Calculated properties

## NaGaGe2O6 (C2/c, monoclinic), at 300 K
r²SCAN results
median phonon MFP for thermal transport: 19 nm
median speed of heat-carrying phonons: 3.2 km s⁻¹
median relaxation time τ of the heat carriers: 5.3 ps

## LiSbF6 (R-3), at 300 K
r²SCAN results
median phonon MFP for thermal transport: 11 nm
median speed of heat-carrying phonons: 2.0 km s⁻¹
median relaxation time τ of the heat carriers: 4.9 ps

## SrRuO3 (Pnma), at 300 K
r²SCAN results
median phonon MFP for thermal transport: 16 nm
median speed of heat-carrying phonons: 3.0 km s⁻¹
median relaxation time τ of the heat carriers: 5.1 ps

## MgCo2SbO6 (R3, rhombohedral), at 600 K
r2SCAN+U results
median phonon MFP for thermal transport: 34 nm
median speed of heat-carrying phonons: 3.8 km s⁻¹
median relaxation time τ of the heat carriers: 7.4 ps

## CuMgO2 (I41/amd), at 300 K
r²SCAN results
median phonon MFP for thermal transport: 61 nm
median speed of heat-carrying phonons: 3.6 km s⁻¹
median relaxation time τ of the heat carriers: 16 ps

## Ba3MgUS6 (R-3c, rhombohedral), at 300 K
r2SCAN+rVV10 results
median phonon MFP for thermal transport: 42 nm
median speed of heat-carrying phonons: 2.4 km s⁻¹
median relaxation time τ of the heat carriers: 16 ps

## CuCoAlO4 (P4122), at 600 K
r2SCAN+U results
median phonon MFP for thermal transport: 61 nm
median speed of heat-carrying phonons: 4.2 km s⁻¹
median relaxation time τ of the heat carriers: 13 ps

## calcium oxide (CaO) (P6_3/mmc, hexagonal), at 300 K
r²SCAN results
median phonon MFP for thermal transport: 76 nm
median speed of heat-carrying phonons: 4.3 km s⁻¹
median relaxation time τ of the heat carriers: 17 ps

## MgHfN2 (R-3m, rhombohedral), at 300 K
r²SCAN results
median phonon MFP for thermal transport: 43 nm
median speed of heat-carrying phonons: 3.8 km s⁻¹
median relaxation time τ of the heat carriers: 11 ps

## Bi3InSe6 (R3m), at 300 K
r2SCAN+rVV10 results
median phonon MFP for thermal transport: 15 nm
median speed of heat-carrying phonons: 1.4 km s⁻¹
median relaxation time τ of the heat carriers: 9.4 ps

## Cu2HgSnTe2S2 (Fmm2, orthorhombic), at 300 K
r2SCAN+rVV10 results
median phonon MFP for thermal transport: 9.6 nm
median speed of heat-carrying phonons: 1.4 km s⁻¹
median relaxation time τ of the heat carriers: 8.1 ps

## iron orthotitanate (Fe2TiO4) (C2/c, monoclinic), at 300 K
r2SCAN+U results
median phonon MFP for thermal transport: 24 nm
median speed of heat-carrying phonons: 3.1 km s⁻¹
median relaxation time τ of the heat carriers: 7.0 ps

## corundum-type Mg4Ta2O9 (P-3c1), at 600 K
r²SCAN results
median phonon MFP for thermal transport: 27 nm
median speed of heat-carrying phonons: 3.5 km s⁻¹
median relaxation time τ of the heat carriers: 6.9 ps

## hexagonal barium bromide, at 300 K
r2SCAN+rVV10 results
median phonon MFP for thermal transport: 4.4 nm
median speed of heat-carrying phonons: 1.5 km s⁻¹
median relaxation time τ of the heat carriers: 2.6 ps

## KCrP2S7 (C2, monoclinic), at 300 K
r²SCAN results
median phonon MFP for thermal transport: 2.3 nm
median speed of heat-carrying phonons: 1.6 km s⁻¹
median relaxation time τ of the heat carriers: 1.6 ps

## KNaNbOF5 (Pna21), at 300 K
r²SCAN results
median phonon MFP for thermal transport: 8.1 nm
median speed of heat-carrying phonons: 1.9 km s⁻¹
median relaxation time τ of the heat carriers: 3.7 ps

## LuWO4Cl (P-1, triclinic), at 300 K
r²SCAN results
median phonon MFP for thermal transport: 24 nm
median speed of heat-carrying phonons: 2.1 km s⁻¹
median relaxation time τ of the heat carriers: 9.4 ps

## AlIrBr6 (C2, monoclinic), at 300 K
r2SCAN+rVV10 results
median phonon MFP for thermal transport: 46 nm
median speed of heat-carrying phonons: 1.8 km s⁻¹
median relaxation time τ of the heat carriers: 23 ps

## potassium cuprate(III) (KCuO2) (Cmcm, orthorhombic), at 300 K
r²SCAN results
median phonon MFP for thermal transport: 8.1 nm
median speed of heat-carrying phonons: 3.5 km s⁻¹
median relaxation time τ of the heat carriers: 1.9 ps

## half-Heusler NbCoGe, at 600 K
r²SCAN results
median phonon MFP for thermal transport: 24 nm
median speed of heat-carrying phonons: 3.3 km s⁻¹
median relaxation time τ of the heat carriers: 7.0 ps

## MgHg2S3 (Imm2, orthorhombic), at 300 K
r2SCAN+rVV10 results
median phonon MFP for thermal transport: 7.1 nm
median speed of heat-carrying phonons: 2.0 km s⁻¹
median relaxation time τ of the heat carriers: 2.1 ps

## Mg3IrO6 (R-3, rhombohedral), at 300 K
r²SCAN results
median phonon MFP for thermal transport: 42 nm
median speed of heat-carrying phonons: 3.3 km s⁻¹
median relaxation time τ of the heat carriers: 12 ps

## Mn2VSbO6 (P2_1/c, monoclinic), at 300 K
r2SCAN+U results
median phonon MFP for thermal transport: 33 nm
median speed of heat-carrying phonons: 3.3 km s⁻¹
median relaxation time τ of the heat carriers: 9.4 ps

## orthorhombic SrTcO3, at 600 K
r²SCAN results
median phonon MFP for thermal transport: 3.4 nm
median speed of heat-carrying phonons: 3.3 km s⁻¹
median relaxation time τ of the heat carriers: 1.6 ps

## ErMn2O5 (Pbam, orthorhombic), at 600 K
r2SCAN+U results
median phonon MFP for thermal transport: 33 nm
median speed of heat-carrying phonons: 3.3 km s⁻¹
median relaxation time τ of the heat carriers: 7.7 ps

## Sr3Ge2P4 (P2_1/c, monoclinic), at 300 K
r2SCAN+rVV10 results
median phonon MFP for thermal transport: 67 nm
median speed of heat-carrying phonons: 2.6 km s⁻¹
median relaxation time τ of the heat carriers: 21 ps

## 10H-silicon carbide (P3m1, trigonal), at 300 K
r²SCAN results
median phonon MFP for thermal transport: 640 nm
median speed of heat-carrying phonons: 6.9 km s⁻¹
median relaxation time τ of the heat carriers: 98 ps

## Ti2Ag (I4/mmm, tetragonal), at 600 K
r²SCAN results
median phonon MFP for thermal transport: 5.4 nm
median speed of heat-carrying phonons: 2.8 km s⁻¹
median relaxation time τ of the heat carriers: 2.4 ps

## BaCoP2O7 (P-1), at 600 K
r2SCAN+U results
median phonon MFP for thermal transport: 6.6 nm
median speed of heat-carrying phonons: 2.5 km s⁻¹
median relaxation time τ of the heat carriers: 2.5 ps

## Ba2Nb5O9 (P4/mmm, tetragonal), at 600 K
r²SCAN results
median phonon MFP for thermal transport: 10 nm
median speed of heat-carrying phonons: 3.1 km s⁻¹
median relaxation time τ of the heat carriers: 3.8 ps

## MgSi23 (Pm-3n, cubic), at 300 K
r²SCAN results
median phonon MFP for thermal transport: 74 nm
median speed of heat-carrying phonons: 4.1 km s⁻¹
median relaxation time τ of the heat carriers: 25 ps

## V3Rh (Pm-3n), at 300 K
r²SCAN results
median phonon MFP for thermal transport: 62 nm
median speed of heat-carrying phonons: 2.5 km s⁻¹
median relaxation time τ of the heat carriers: 29 ps